{"compound": "tetragonal GaCd₂LiSe₄", "space_group": "I-4", "method": "r²SCAN+rVV10", "density of states effective mass for electrons [m0]": 0.17, "300 K effective density of conduction-band states NC [per cm³]": 1.7e+18, "gap to the next-higher conduction band [eV]": 1.54, "effective mass of holes [m0]": 0.86, "mh* (DOS) [m0]": 2.1, "effective density of states in the valence band at room temperature [per cm³]": 7.7e+19}
{"compound": "Ba3SrSi8O8N8", "space_group": "P1", "method": "r²SCAN", "density of states effective mass for electrons [m0]": 1.7, "300 K effective density of conduction-band states NC [per cm³]": 5.5e+19, "gap to the next-higher conduction band [eV]": 0.57, "effective mass of holes [m0]": 3.6, "mh* (DOS) [m0]": 3.4, "effective density of states in the valence band at room temperature [per cm³]": 1.6e+20}
{"compound": "rhombohedral Ac₂SF₄", "space_group": "R-3m", "method": "r²SCAN", "density of states effective mass for electrons [m0]": 0.70, "300 K effective density of conduction-band states NC [per cm³]": 1.5e+19, "gap to the next-higher conduction band [eV]": 0.95, "effective mass of holes [m0]": 2.3, "mh* (DOS) [m0]": 5.4, "effective density of states in the valence band at room temperature [per cm³]": 3.2e+20}
{"compound": "tetragonal RuNiHf₂Sb₂", "space_group": "I-42d", "method": "r²SCAN", "density of states effective mass for electrons [m0]": 1.1, "300 K effective density of conduction-band states NC [per cm³]": 3.1e+19, "gap to the next-higher conduction band [eV]": 0.00, "effective mass of holes [m0]": 0.67, "mh* (DOS) [m0]": 0.62, "effective density of states in the valence band at room temperature [per cm³]": 1.2e+19}
{"compound": "triclinic C₇H₇ClN₂", "space_group": "P-1", "method": "r²SCAN+rVV10", "density of states effective mass for electrons [m0]": 2.9, "300 K effective density of conduction-band states NC [per cm³]": 1.2e+20, "gap to the next-higher conduction band [eV]": 0.05, "effective mass of holes [m0]": 2.1, "mh* (DOS) [m0]": 3.8, "effective density of states in the valence band at room temperature [per cm³]": 1.9e+20}
{"compound": "trigonal Bi₂CdMgBa", "space_group": "P3m1", "method": "r²SCAN+rVV10", "density of states effective mass for electrons [m0]": 0.033, "300 K effective density of conduction-band states NC [per cm³]": 1.5e+17, "gap to the next-higher conduction band [eV]": 0.83, "effective mass of holes [m0]": 0.29, "mh* (DOS) [m0]": 0.56, "effective density of states in the valence band at room temperature [per cm³]": 1e+19}
{"compound": "Na2Ca3B5O8(SO4)2(OH)2Cl", "space_group": "C2/c", "method": "r²SCAN", "density of states effective mass for electrons [m0]": 0.56, "300 K effective density of conduction-band states NC [per cm³]": 1.1e+19, "gap to the next-higher conduction band [eV]": 0.22, "effective mass of holes [m0]": 34, "mh* (DOS) [m0]": 17, "effective density of states in the valence band at room temperature [per cm³]": 1.7e+21}
{"compound": "triclinic V₂PaFeO₆", "space_group": "P1", "method": "r²SCAN+U", "density of states effective mass for electrons [m0]": 17, "300 K effective density of conduction-band states NC [per cm³]": 1.7e+21, "splitting between the lowest CB and the next like-spin CB [eV]": 0.35, "effective mass of holes [m0]": 18, "mh* (DOS) [m0]": 20, "effective density of states in the valence band at room temperature [per cm³]": 2.2e+21}
{"compound": "monoclinic ZnAgKCl₄", "space_group": "P2₁/m", "method": "r²SCAN+rVV10", "density of states effective mass for electrons [m0]": 0.42, "300 K effective density of conduction-band states NC [per cm³]": 6.8e+18, "gap to the next-higher conduction band [eV]": 1.30, "effective mass of holes [m0]": 9.2, "mh* (DOS) [m0]": 8.7, "effective density of states in the valence band at room temperature [per cm³]": 6.4e+20}
{"compound": "α-uranium oxytetrafluoride", "method": "r²SCAN", "density of states effective mass for electrons [m0]": 45, "300 K effective density of conduction-band states NC [per cm³]": 7.7e+21, "gap to the next-higher conduction band [eV]": 0.00, "effective mass of holes [m0]": 32, "mh* (DOS) [m0]": 28, "effective density of states in the valence band at room temperature [per cm³]": 3.8e+21}
{"compound": "rhombohedral Ti₅La₄Ca₂O₁₈", "space_group": "R-3m", "method": "r²SCAN", "density of states effective mass for electrons [m0]": 3.6, "300 K effective density of conduction-band states NC [per cm³]": 1.7e+20, "gap to the next-higher conduction band [eV]": 0.00, "effective mass of holes [m0]": 2.8, "mh* (DOS) [m0]": 3.8, "effective density of states in the valence band at room temperature [per cm³]": 1.9e+20}
{"compound": "triclinic C₁₆H₁₆O₅S", "space_group": "P-1", "method": "r²SCAN+rVV10", "density of states effective mass for electrons [m0]": 17, "300 K effective density of conduction-band states NC [per cm³]": 1.8e+21, "gap to the next-higher conduction band [eV]": 0.39, "effective mass of holes [m0]": 13, "mh* (DOS) [m0]": 11, "effective density of states in the valence band at room temperature [per cm³]": 9.2e+20}